Calculations on potassium plumbate (K2PbO3) (space group Cmc21) with HSE06+D3 yield a magnetic moment per formula unit of 0.00 μB.

With r²SCAN+rVV10, we obtain for TcTlRbBr6 (space group C2/c) a magnetic moment per formula unit of 0.00 μB.

Calculations on La2Pb4O7 (space group P-1) with HSE06 hybrid DFT yield a magnetic moment per formula unit of 0.00 μB.

Calculations on cesium hexafluorohafnate (Cs2HfF6) (space group P-3m1) with r2SCAN meta-GGA yield a magnetic moment per formula unit of 0.00 μB.

With r2SCAN meta-GGA, we obtain for RbNaLiTlF6 (space group P21/c) a magnetic moment per formula unit of 0.00 μB.

With r²SCAN+rVV10, we obtain for Zn7AgSr2 (space group Amm2) a magnetic moment per formula unit of 0.00 μB.

Calculations on GaIn2CeCl6 (space group P21/c) with r²SCAN+U yield a magnetic moment per formula unit of 1.0 μB.

Calculations on Al2MgSe4 (space group Fd-3m) with r2SCAN meta-GGA yield a magnetic moment per formula unit of 0.00 μB.